Calculations on Nb2MoB2 in P4/mbm with DFT (r2SCAN) yield a unscreened plasma energy of free electrons of 3.56 eV, a least unscreened plasma energy over polarisations of 3.24 eV, a lowest plasmon of 22.81 eV, a sunlight absorbed by an opaque piece of 42 %, a daylight through a 10 nm film of 18 % and a width of hyperbolic range of 0.00 eV.
With r2SCAN+rVV10, we obtain for C2/m Ni3Sn4(100) on F-43m ZnS(100) a shortest distance across of 2.15 Å.
Calculations on YScO3 in Imma with DFT (r2SCAN) yield a longest distance from Sc to its first shell of neighbours of 2.158 Å.
Calculations on Rb3NdTm2Te6 in C2/m with r2SCAN+rVV10 (remark: 4f levels left out) yield an energy above hull of 2 meV/atom and a density of 5.65 g/cm³.
Calculations on Ca2AlRhO6 in P2_1/c with DFT (r2SCAN) yield an elastic constant (C46) of -4.8 GPa.
With r2SCAN + SOC, we obtain for electrons as charge carriers in Ag5InF8 in C2/m (remark: The undoped crystal's own electrons and holes change the coefficient by 10 μV/K or more up to 10¹⁸ per cm³ at 900 K, and the second set's often at heavier doping and lower temperature too. Those values hang on the gap, and on giving electrons and holes the same relaxation time. r2SCAN usually makes a gap too narrow. HSE06 gives these bands a gap of 2.23 eV) a Seebeck coefficient at 300 K (doping 1e+18 per cm³) of -403 μV/K, a Seebeck coefficient at 300 K (doping 1e+19 per cm³) of -212 μV/K and a Seebeck coefficient at 300 K (doping 1e+20 per cm³) of -67 μV/K.
With DFT (PBEsol), we obtain for Y2Rh4In3 in P-3m1 a volume of 18.2 Å³/atom.
Calculations on the (010) face of Sc3CuO in Cmcm (terminated by Sc over 2 O and, on the other side, terminated by 2 Sc over 2 Cu) with DFT (r2SCAN) yield a mean surface energy of 1.60 J/m² and a mean tensile surface stress averaged over directions of 1.6 N/m.
With DFT (r2SCAN), we obtain for the (10-12) face of TlScTeO6 in P321 a surface energy of 1.41 J/m2.
With DFT (r2SCAN), we obtain for the 119Sn Mössbauer spectrum of In2Sn in I4/mmm an isomer shift against CaSnO3 or SnO2 (Sn) of 2.86 mm/s, a quadrupole splitting (Sn) of -0.33 mm/s, a field gradient Vzz (Sn) of 3.93 ×10²¹ V/m² and a field gradient's asymmetry (Sn) of 0.00.
With DFT (r2SCAN), we obtain for LaAg2F6 in C2/m a spin polarisation of current of -100 %.
With DFT-LDA, we obtain for MgCdSi2P4 in I-4 a lowest optical phonon at the zone centre (negative if imaginary) of 82.39 cm⁻¹.
With r2SCAN+D3(BJ), we obtain for LuSeCl in Pmmn a density of 5.915 g/cm³, a mean distance to the nearest neighbour of 2.659 Å, a lattice constant a of 3.924 Å, a lattice constant b of 5.515 Å, a lattice constant c of 7.507 Å and a mean distance from the Lu site to its 6 nearest neighbours of 2.727 Å.
Calculations on the (001) face of Cu2BeSnTe4 in I-42m with DFT (r2SCAN) yield a surface energy of 0.38 J/m2.
With r2SCAN+rVV10 with HSE06 band edges, we obtain for a Fe3C(110) [Pnma]/RbYS2(10-14) [R-3m] stack (remark: this method failed a lab check: a barrier's change between two metals on one substrate) an electron barrier of 0.945 eV and a hole barrier of 2.28 eV.
With DFT (PBEsol), we obtain for MnVB6 in Cm a bulk modulus of 278 GPa.
Calculations on Si replacing vanadium in β-AgVO3 in Cm (on the 2a site, fractional coordinates 0.87, 0, 0.3) with r2SCAN with HSE06 band edges yield a zero phonon line (electron capture at charge 0) of 2.04 eV, a relaxation energy (electron capture at charge 0) of 0.44 eV, a mean phonon energy (electron capture at charge 0) of 63 meV, a classical barrier to nonradiative capture (electron capture at charge 0) of 1.47 eV, an emission peak if radiative (electron capture at charge 0) of 1.60 eV and an emission width at 300 K (electron capture at charge 0) of 0.43 eV.
With DFT (r2SCAN), we obtain for LaCuZn2Ga in Imm2 a unscreened plasma energy of free electrons of 4.91 eV, a least unscreened plasma energy over polarisations of 4.13 eV, a lowest plasmon of 12.88 eV, a plasmonic quality −ε1/ε2 at 633 nm of 0.34, a sunlight absorbed by an opaque piece of 36 % and a daylight through a 10 nm film of 28 %.
Calculations on C4H8N10O8 in P-1 with r2SCAN+rVV10 (remark: doubtful) yield a hole mass (harmonic mean over directions) of 6.694 m_e.
Calculations on Cs3KRb2Au3F3 in Cm with PET-MAD-S 1.6 (machine-learned potential) yield a formation energy of -1.54 eV/atom.
With r2SCAN + SOC, we obtain for Cu2InAlSe4 in I-42m (remark: The undoped crystal's own electrons and holes change the coefficient by 10 μV/K or more up to 10¹⁹ per cm³ at 600 K and up to 10¹⁹ at 900 K, and the second set's often at heavier doping and lower temperature too. Those values, of which some even have their sign reversed, hang on the gap, and on giving electrons and holes the same relaxation time. r2SCAN usually makes a gap too narrow. HSE06 gives these bands a gap of 1.14 eV) a undoped conductivity over relaxation time (a, 300 K) of 0.00058 ×10¹⁸ per Ω m s, a undoped conductivity over relaxation time (a, 600 K) of 0.090 ×10¹⁸ per Ω m s, a undoped conductivity over relaxation time (a, 900 K) of 0.61 ×10¹⁸ per Ω m s, a undoped conductivity over relaxation time (c, 300 K) of 0.00050 ×10¹⁸ per Ω m s, a undoped conductivity over relaxation time (c, 600 K) of 0.078 ×10¹⁸ per Ω m s and a undoped conductivity over relaxation time (c, 900 K) of 0.51 ×10¹⁸ per Ω m s.
Calculations on the (110) face of Cs2SnTe5 in I4/mcm with r2SCAN+rVV10 (remark: may be polar) yield a surface energy of 0.52 J/m2.
Calculations on FeInF6 in R-3m with DFT (r2SCAN) (remark: not the ground state) yield a net magnetic moment of 0.62 μB/atom.
Calculations on SrAg2Zn9 in R-3m with DFT (r2SCAN) yield a colour CIELAB (L*) of 85, a colour CIELAB (a*) of 1, a colour CIELAB (b*) of -2 and a colour CIELAB (C*) of 2.
Calculations on YbIn2 in P63/mmc with DFT (r2SCAN) yield a resistivity rise at 300 K of 0.34 % per K, a resistivity at 77 K of 4.1 μΩ cm, a resistivity of 8nm wire along best of three axes at 300 K of 49 μΩ cm, a current weighted mean free path at 300 K of 24 nm, a Drude lifetime at 300 K of 43 fs and an electronic thermal conductivity by Wiedemann Franz at 300 K of 37 W/(m K).
Calculations on Ba2SrIn2As4 in C2/m with r2SCAN+rVV10 yield a computed least direct gap of 0.53 eV.
Calculations on SrHOF in P6_3mc (strained +1.5% in shear between [1-100] and [11-20]) with HSE06+BSE yield a binding energy of the lowest direct exciton of 1.223 eV, an energy of the lowest bright exciton of 5.381 eV and a refractive index at 589 nm with excitons of 1.655.
With hybrid DFT (HSE06), we obtain for electrons as charge carriers in hexagonal Dy(OH)3 a highest power factor over relaxation time (300 K) of 3.0 ×10¹⁰ W/(m K² s), a highest power factor over relaxation time (600 K) of 8.2 ×10¹⁰ W/(m K² s) and a highest power factor over relaxation time (900 K) of 14 ×10¹⁰ W/(m K² s).
With DFT (r2SCAN), we obtain for TaNbW4Mo2 in P-4m2 a states at the Fermi level per eV per atom of its element (Ta 5d) of 0.24, a states at the Fermi level per eV per atom of its element (Nb 4d) of 0.25, a states at the Fermi level per eV per atom of its element (W 5d) of 0.34 and a states at the Fermi level per eV per atom of its element (Mo 4d) of 0.43.
With DFT (PBEsol), we obtain for MgScZr2 in P4mm a lowest optical phonon at the zone centre (negative if imaginary) of 93.72 cm⁻¹, a resistivity from phonons at 300 K (in the basal plane) of 75.11 μΩ cm, a resistivity from phonons at 300 K (along c) of 122.0 μΩ cm, an electron-phonon coupling constant λ of 0.827 and an electrons' mean free path at 300 K of 2.112 nm.
Calculations on F replacing Se in PtGeSe in Pca2_1 (in the growth environment that most promotes this defect) with r2SCAN with HSE06 band edges (remark: further charges may be stable) yield a formation energy with Fermi level in mid gap of 0.70 eV.
Calculations on SrZn2Ga2N4 in P4/m with DFT (r2SCAN) yield a volume of 12.5 Å³/atom.